OsSiSe (No. 14) was studied in DFT-r2SCAN, where its atomic volume equals 16.7 Å³ per atom.